formula; space group; case; method; remark; result
KNaPaTe3; P2_1/m; -; r²SCAN+rVV10; -; "⟨V_Bader⟩(K) 21.8 Å^3; ⟨V_Bader⟩(Na) 10.7 Å^3; ⟨V_Bader⟩(Pa) 23.9 Å^3; ⟨V_Bader⟩(Te) 51.3 Å^3"
Hf2SSe5Ta; -; neutral S antisite on the Se site (SSe) (site 2 of 5) in a sheet, 27-atom cell; DFT (LDA); doubtful; work function Φ 5.18 eV
Ni2RuW; P4/mmm; -; DFT (r2SCAN); -; formation energy -0.01 eV/atom
CdMgO4Zn2; P-42m; neutral Zn antisite on the Mg site (ZnMg), 32-atom cell; hybrid DFT (HSE06); -; "calculated maximum gap around the Fermi energy 2.272 eV; calculated HOMO-LUMO energy gap ΔEHL 2.272 eV"
Ca2MgO3; P-3m1; at 300 K; DFT (r2SCAN); -; "50% quantile of the κL-weighted phonon frequency distribution for a 100 nm grain size 187 cm⁻¹; 90% quantile of the κL-weighted phonon frequency distribution for a 100 nm grain size 334 cm⁻¹"
Al2GeS; I-42d; at 6 GPa; DFT (r2SCAN); -; "strong optical absorption onset E_onset at 10 μm⁻¹ 2.560 eV; optical reflectivity at a wavelength of 589 nm 31.99 %; RI at 589 nm 3.600; extinction coefficient k at 589 nm 0.119; RI at 193 nm 1.541; extinction coefficient k at 193 nm 2.266"
C3Si5; I-42m; neutral C antisite on the Si site (CSi) (4-fold site), 32-atom cell, C-rich; DFT (LDA); doubtful: it includes the strain energy of another functional's geometry; energy of formation -0.71 eV
Fe2RbS3; Cmcm; -; DFT (r2SCAN); -; "high-frequency edge of the phonon DOS 415 cm⁻¹; frequency of the uppermost LO branch as q → 0 413 cm⁻¹; ⟨ωph⟩ 197 cm⁻¹; Debye temperature θD from the average phonon frequency 378 K; width of the largest phonon bandgap 75 cm⁻¹; ZPE 36.7 meV atom⁻¹"
GeInPd4; Pnma; -; DFT (r2SCAN); -; "unsigned quadrupole coupling constant (QCC) of Ge 14.5 MHz; highest Ge NQR frequency 2.41 MHz"
BiCSiY4; Cmcm; -; DFT (r2SCAN); -; "unsigned quadrupole coupling constant (QCC) of Bi 222 MHz; highest Bi NQR frequency 36.9 MHz"
BaSSe2Ti; P4/mmm; -; r²SCAN+rVV10; -; "ratio of bulk modulus to shear modulus 1.99; vl 4.87 km s⁻¹; speed of sound (transverse waves) 2.67 km s⁻¹; vm 2.98 km s⁻¹; Debye temperature 306 K; minimum lattice contribution to the thermal conductivity 0.68 W/m·K"
CuLa2MnS5; Cmc2_1; -; DFT (r2SCAN); -; theoretical density 4.93 g/cm³
C15Er12Re5; P-62m; -; DFT (r2SCAN); -; bulk modulus B0 145 GPa
Ba8PdRh3; R-3m; -; r²SCAN+rVV10; -; Fermi-level density of states 0.70 per eV per atom
F6Mg2Ni; P4_2/mnm; -; r²SCAN+U; -; "electron effective mass for density of states calculations 47 mₑ; effective density of states for electrons at T = 300 K 8e+21 cm⁻³; energy separation to the next conduction band of the same spin 0.00 eV; hole DOS mass mdh 33 mₑ; effective density of states in the valence band at 300 K 4.8e+21 cm⁻³; VB1–VB2 splitting in the spin channel of the VBM 0.00 eV"
BiNiO6Sr2; P2_1/c; -; r²SCAN+U; -; "per-atom electron population of the occupied Bi(6s) states 1.0; centre of gravity of the occupied Bi 6s states with respect to the Fermi energy -9.37 eV; per-atom electron population of the occupied Bi(6p) states 1.1; centre of gravity of the occupied Bi 6p states with respect to the Fermi energy -4.52 eV; per-atom electron population of the occupied Ni(3d) states 8.0; centre of gravity of the occupied Ni 3d states with respect to the Fermi energy -3.60 eV"